cubic mercury(II) fluoride by optB86b-vdW => theoretical energy gap 0.86 eV